## SrCa6Pd3O12 in P2/c, monoclinic
r2SCAN results
unit cell volume (Z = 2): 566.3 Å³
volume per atom: 12.87 Å³

## W3TaSi8 in Cmmm
MACE-MPA-0 (machine-learned potential) results
unit cell volume (Z = 2): 328.9 Å³
volume per atom: 13.71 Å³

## Mn2B2Si in Cmmm, orthorhombic
r2SCAN+rVV10 results
unit cell volume: 83.16 Å³
number of atoms in the cell: 10
volume per atom: 8.316 Å³

## Be2SnS4 in I-4, tetragonal
r2SCAN results
unit cell volume: 267.5 Å³
number of formula units Z: 2
volume per atom: 19.11 Å³

## ZnInGaTe2Se2 in C2, monoclinic
HSE06 results
unit cell volume: 411.7 Å³
number of atoms in the cell: 14
volume per atom: 29.41 Å³

## WC-type ZrSe in P-6m2
PET-OMAD-S (machine-learned potential) results
unit cell volume (Z = 1): 38.87 Å³
volume per atom: 19.43 Å³

## B2 IrAl
SevenNet-0 (machine-learned potential) results
unit cell volume (Z = 1): 27.50 Å³

## B1 PbS
PBEsol results
unit cell volume (Z = 4): 205.5 Å³
volume per atom: 25.69 Å³